DFT results

DFT-r2SCAN gives Mg₅Ga₄Sn intermetallic [P4/mmm, No. 123] a shortest Mg–Ga bond length of 2.91 Å and a d_NN(Sn–Sn) of 3.11 Å.
DFT-r2SCAN predicts that Hf3TiZn8 [P3m1] has a d_NN(Zn–Zn) of 2.49 Å, a shortest Hf–Zn bond length of 2.95 Å and a shortest Ti–Zn bond length of 2.97 Å.